crystal & space group & case & theory & remark & valence band maximum below the vacuum level [eV] & experiment \\
\hline
Mg4TeSe3(11-20) surface & R3m & - & r²SCAN+rVV10 & - & 5.91 & - \\
lead scandium antimonate(10-1) surface & C2/c & - & r²SCAN & - & 5.51 & - \\
orthorhombic iron disilicide(110) surface & - & Si-terminated, with Si and Si beneath, from the bulk band edges & HSE & - & 5.10 & FeSi2 (β, Cmce): surface ionisation energy 4.71 eV (n-type epitaxial film, photoelectron threshold) \\
Tl4Ta2S11 & P-1 & (001) surface, ending in S over Tl, from the bulk band edges & HSE & - & 5.39 & - \\
V2CdBr6 & - & neutral point defect Vac_Br (next to 1 Cd and 2 V) in a sheet, supercell of 27 atoms & HSE06+SOC & not the ground state; doubtful & 6.56 & - \\
Sr2Ag(AsO4)2(001) surface & C2/m & O-terminated, with O and Sr beneath, from the bulk band edges & HSE & - & 7.11 & - \\
VTcN4H4 & Pmma & (100) surface & r²SCAN & - & 2.74 & - \\
Bi2MgS4(100) surface & C2/m & Bi-terminated, with S beneath, from the bulk band edges & HSE & - & 4.64 & - \\